Computed values

DFT (r2SCAN) run on (10-10)-oriented Mg4Au3In surface (R-3m, no. 166), 6.8 Å thick film (remark: doubtful: the cells may differ in a second way, such as a distortion that only some of them made, so their differences needn't come from the stated change) finished: work function = 3.9 eV